r²SCAN+rVV10 gives Mg₄GaSn₅ in P4/mmm a D(E) averaged from about 0.2 eV below to about 0.2 eV above E_F of 0.404 states/eV per atom.
r²SCAN+SOC predicts that SnSb2Te4 in R-3m (remark: The undoped crystal's own electrons and holes change the coefficient by 10 μV/K or more up to 10¹⁸ per cm³ at 300 K, up to 10¹⁹ at 600 K and up to 10²⁰ at 900 K, and the second set's often at heavier doping and lower temperature too. Those values hang on the gap, and on giving electrons and holes the same relaxation time. r2SCAN usually makes a gap too narrow. HSE06 gives these bands a gap of 0.12 eV) has an intrinsic electron or hole concentration at 600 K of 5.5e+18 cm^-3 and an intrinsic electron or hole concentration at 900 K of 2.3e+19 cm^-3.
r2SCAN gives Li₂CaPuS₄ in I-4m2 an enthalpy of formation of -1.84 eV per atom.
RPBE gives Pd3PtS4 in P42/m (remark: +0.67 eV on another face) an E_ads of OH (RPBE) of 0.47 eV.
r2SCAN predicts that K₂GeH₂ in P-1 has a minimum ħω_p over polarizations of 1.20 eV, a ratio of the two largest principal plasma energies (smaller/larger) of 0.89, a fraction of incident solar radiation absorbed by a flat surface of 72 %, a −Re(ε)/Im(ε) at a wavelength of 555 nm of 0.00 and a spectral reflectance at 555 nm of 16 %.
LAK predicts that MgZnSi₂P₄ in I-4 has a calculated density of 2.76 g/cm^3 and an E_compound − E_competing phases of 11 meV/atom.
MS2 predicts that SnPbAuBr₇ in P1 has a theoretical E_g (direct) of 1.350 eV.
r2SCAN gives Ag₂HgSiSe₄ in I-42m an atomic volume of 25.9 Å³/atom.
r2SCAN predicts that Au₄Zn₃ in I4/mmm has a real part ε_1 of the complex permittivity for 633 nm light of -20 and an imaginary part of the dielectric function at 633 nm of 8.4.
r2SCAN gives Pt₆AuZn in P4/mmm an unscreened Drude plasma energy of 5.74 eV, a smallest eigenvalue of the unscreened plasma frequency tensor of 5.67 eV, a −Re(ε)/Im(ε) at a wavelength of 633 nm of 0.75, an α_s (opaque sample) of 26 %, a visible light transmittance of a 10 nm film of 21 % and a hyperbolic spectral bandwidth Δ(ħω) of 0.00 eV.
r²SCAN+rVV10 gives melt-quenched amorphous aluminum hafnium silicon oxynitride (Al₀.₅₆Hf₀.₃₃Si₀.₁₁O₀.₆₈₈N₀.₆₈₈) (remark: a learned potential made the glass) a 300 K min. thermal conductivity (Cahill-Pohl) of 1.1 W m-1 K-1, a Cahill minimum lattice thermal conductivity κ_min at high temperature of 1.4 W m-1 K-1, a longitudinal elastic wave speed of 6.05 km s⁻¹ and a transverse elastic wave velocity of 3.33 km s⁻¹.
r²SCAN+rVV10 shifted to the HSE06 gap predicts that Rb₃Bi₂PuS₆ in C2/m has an index of refraction at 589 nm for light polarized perpendicular to the ab-plane of 2.29, a refractive index along the a axis at 589 nm of 2.50 and an index of refraction for b-polarized light (589 nm) of 2.50.